Compound, Space group, Case, Functional, Remark, "κl,b (300 K, BTE, r2SCAN, mass substitution on one element) [W/m·K]", "Lattice thermal conductivity along the c axis at room temperature (BTE, r2SCAN, one element's mass modified) [W/m·K]"
InHgCuTe3, #20, "temperature: 300, mass of: Cu, mass: 157.7", "Boltzmann equation in r2SCAN, with Cu's mass set to 157.7", without scattering by electrons, 1.71, 1.68